[HSE06] Ca2TiO4 in Pnma: electronic permittivity = 3.10, refractive index = 1.76, birefringence = 0.074, reflectance below the gap = 0.076, electronic polarisability = 10.2 Å³ per formula unit
[HSE06 + spin-orbit coupling] GeAs2Se4 in R-3m, no. 166, hole carriers: Seebeck coefficient at 300 K (doping 1e+18 per cm³) = 577 μV/K, Seebeck coefficient at 300 K (doping 1e+19 per cm³) = 380 μV/K, Seebeck coefficient at 300 K (doping 1e+20 per cm³) = 198 μV/K, Seebeck coefficient at 300 K (doping 1e+21 per cm³) = 67 μV/K